According to r2SCAN, the Ta-Ga compound Ta₅Ga₃ (space group I4/mcm) has an isochoric heat capacity (50 K) of 62.4 J/(mol K), an isochoric heat capacity (100 K) of 132.8 J/(mol K), an isochoric heat capacity (200 K) of 177.6 J/(mol K), an isochoric heat capacity (298 K) of 188.8 J/(mol K), an isochoric heat capacity (600 K) of 196.8 J/(mol K) and an isochoric heat capacity (1000 K) of 198.4 J/(mol K).